Calculated properties

P-3m1 SrMg2N2(0001) on P63/mmc Sc2O2S(0001) by r2SCAN+rVV10 -> W$_{sep}$ 1.78 J/m², shortest nearest-neighbor distance across the interface 1.98 Å, interfacial dipole energy -0.97 eV
La$_{2}$Pd$_{3}$PtGe$_{4}$ (No. 115) by r2SCAN -> computed band gap with SOC 0.00 eV
BaPd$_{2}$Al (No. 59) by r2SCAN -> lightness (L*) 79, colour parameter a* 4, b* value 12, chroma C* 12
In$_{3}$AsS$_{3}$ (No. 8) by HSE06+SOC -> Seebeck coefficient along the maximum-conductivity direction at zero doping and T = 900 K -129 μV K⁻¹, intrinsic thermopower along the second most conductive direction at 900 K -712 μV K⁻¹, zero-doping Seebeck coefficient at 900 K in the third most conductive principal direction -675 μV K⁻¹
1T-hafnium disulfide (No. 164) by rVV10 (remark: doubtful: two programs disagree under rVV10) -> directionally averaged lattice thermal conductivity κ$_{L}$ at 300 K 9.683 W/m-K, κ$_{ph}$(300 K) perpendicular to the c axis 13.11 W/m-K, κ$_{L}$ along the c axis at 300 K 2.840 W/m-K, average lattice thermal conductivity of the isotopically pure crystal at 300 K 9.735 W/m-K
Hg$_{2}$ZnTe$_{3}$ (No. 9), tellurium-on-zinc antisite defect by DD-RSH-CAM -> double donor level (1+/2+) above E$_{v}$ 0.16 eV, double donor level (1+/2+) below E$_{c}$ 0.72 eV, donor level (0/1+) above E$_{v}$ 0.43 eV, donor level (0/1+) below E$_{c}$ 0.46 eV
Hf3Ni2Cu (Cmmm) by r2SCAN -> Hf–Ni nearest-neighbor distance 2.70 Å, Hf–Cu nearest-neighbor distance 2.75 Å
Zr$_{2}$Mn$_{2}$In (No. 65) by r2SCAN -> average spin moment per Mn atom including induced moments 3.84 Bohr magnetons
Heusler Co$_{2}$MnGe, (111)-oriented surface, outermost layer a half layer of Mn, subsurface Co by r2SCAN -> mean in-plane tensile surface stress 1.3 N/m
Ba2CaTeO6 (Fm-3m), Sb on Te's site by r2SCAN with HSE06 band edges -> acceptor level (1-/0) above E$_{v}$ 1.09 eV, acceptor level (1-/0) below E$_{c}$ 4.14 eV
C16H15FO4 (P-1) by r2SCAN+rVV10 -> formation energy relative to the convex hull 205 meV per atom, cohesive energy 5.05 eV atom⁻¹, mass per unit volume 1.51 g/cc
Fe$_{6}$Co (No. 166), (21$\bar{3}$7)-oriented surface by r2SCAN -> specific surface energy 2.70 J/m²